Calculated properties

| Compound | System | Functional | Remark | Largest lasting moment of a d shell in the paramagnet [μB] | Largest instantaneous moment of a d shell [μB] |
|---|---|---|---|---|---|
| (1 0 0)-oriented copper molybdate-III surface | 13.9 Å thin film | PBEsol+DMFT | not the ground state | 0.889 | 1.632 |